First-principles data

Formula & Symmetry & Theory & Result \\
\hline
Sr3Pd2Zn4 & C2/m & DFT (r2SCAN) & shortest Pd–Zn distance 2.57 Å; Zn–Zn nearest-neighbor distance 2.57 Å; shortest Sr–Zn distance 3.23 Å \\
CrVSe3 & P21/m & DFT (r2SCAN) & shortest V–Se distance 2.40 Å; shortest Cr–Se distance 2.50 Å \\